{"compound": "orthorhombic LaNi12B6", "space_group": "Cmc21, orthorhombic", "method": "RPBE", "m_spin(Ni) [Bohr magnetons]": 0.00}